## Mg6AuGa2 (P-62m)
r²SCAN results
reflectance (450 nm): 75 %
reflectance (550 nm): 77 %
reflectance (633 nm): 79 %
reflectance (650 nm): 80 %

## SrAg₅Ga₂ (#71)
r²SCAN results
reflectance (450 nm): 64 %
reflectance (550 nm): 77 %
reflectance (633 nm): 77 %
reflectance (650 nm): 77 %

## Ni₃Cu₄Ge₂ (#189)
r²SCAN results
reflectance (450 nm): 46 %
reflectance (550 nm): 54 %
reflectance (633 nm): 60 %
reflectance (650 nm): 62 %

## TiCuIn (#194)
r²SCAN results
reflectance (450 nm): 41 %
reflectance (550 nm): 48 %
reflectance (633 nm): 51 %
reflectance (650 nm): 51 %

## Ca₃Pd₃Ga₈ (#12)
r²SCAN results
reflectance (450 nm): 57 %
reflectance (550 nm): 61 %
reflectance (633 nm): 63 %
reflectance (650 nm): 63 %

## Zr₂TiRu₃ (#123)
r²SCAN results
reflectance (450 nm): 54 %
reflectance (550 nm): 55 %
reflectance (633 nm): 55 %
reflectance (650 nm): 55 %

## Sr4YTi3O12 (Im-3m)
r²SCAN results
reflectance (450 nm): 16 %
reflectance (550 nm): 13 %
reflectance (633 nm): 12 %
reflectance (650 nm): 12 %

## AuZnAl (#216)
r²SCAN results
reflectance (450 nm): 58 %
reflectance (550 nm): 88 %
reflectance (633 nm): 90 %
reflectance (650 nm): 91 %